DFT results

With r2SCAN, we obtain for tetragonal Na3PS4 (P-421c) a unit cell volume of 341.1 Å³ and a number of formula units Z of 2.
With r2SCAN+rVV10, we obtain for K2PuCl4F2 (C2/m) a unit cell volume (18 atoms) of 437.8 Å³.